DFT results

1. Dy6Mn23 [Fm-3m]: r2SCAN meta-GGA volume of the conventional unit cell (116 atoms) 2057 Å³
2. monoclinic NaCuZr2S5 [C2/m]: r²SCAN+rVV10 unit cell volume 746.3 Å³, number of formula units Z 4, volume per atom 20.73 Å³
3. HgZnSe2 [P3m1]: Stillinger-Weber (force field) conventional cell volume 101.1 Å³, number of formula units Z 1
4. tetragonal MgLu2Al7 [P-4m2]: DFT-LDA volume of the unit cell 191.0 Å³, number of formula units Z 1, volume per atom 19.10 Å³